First-principles data

- interfacial germanium impurity on silicon lattice sites, NiSi2(110) on Si(110), at a coverage of 1.59 × 10¹⁴ atoms cm⁻²: DFT-r2SCAN (remark: an idealized interface; this method failed its lab check) energy relative to the main interface site (in place of Si, in the interior of Si) 0.02 eV, energy relative to the main interface site (in place of Si, in the fifth atomic layer of Si) 0.02 eV, energy relative to the main interface site (in place of Si, in the third atomic layer of Si) 0.02 eV, energy relative to the main interface site (in place of Si, in the second atomic layer of Si) 0.00 eV, energy relative to the main interface site (in place of Si, in the first atomic layer of Si) 0.08 eV, energy relative to the main interface site (in place of Si, in the interior of NiSi2) 0.48 eV
- ZrAtBr2 in Ama2: r²SCAN+rVV10 sizes of spin moments (with spin-orbit coupling, Zr) 0.17 μB